hafnium vanadium tungsten nitride (HfV2WN2) in P4mm, (1 1 0) slab, 4.3 Å film by PBEsol+DMFT => Sommerfeld coefficient 35.934 mJ/(mol K²)
2H-NbS2, -2% uniaxial strain along [11-20] by PBEsol+DMFT => Sommerfeld coefficient 7.443 mJ/(mol K²) [lab value: unstrained NbS2 (2H, P63/mmc): Sommerfeld coefficient 18 mJ/(mol K²) (approximate value)]
ordered TaW4.5Mo0.5 in P-3m1 by PBEsol+DMFT => Sommerfeld coefficient 4.560 mJ/(mol K²)
FeSi2 in Fm-3m, +0.5% biaxial strain in the (111) plane by PBEsol+DMFT => Sommerfeld coefficient 9.309 mJ/(mol K²)
barium rhodium palladium antimonide (BaRhPdSb2) in P4/nmm, (1 0 0) slab, 4.7 Å film by PBEsol+DMFT => Sommerfeld coefficient 7.070 mJ/(mol K²)
Co6Pd2Ni intermetallic in C2/m by PBEsol+DMFT => Sommerfeld coefficient 170.64 mJ/(mol K²)
Ag3PdAu2Sn8 intermetallic in Pm by PBEsol+DMFT => Sommerfeld coefficient 12.64 mJ/(mol K²)
tantalum iron boride (TaFeB) in P-62m, (10-10) slab, 15.3 Å film by PBEsol+DMFT => Sommerfeld coefficient 6.027 mJ/(mol K²)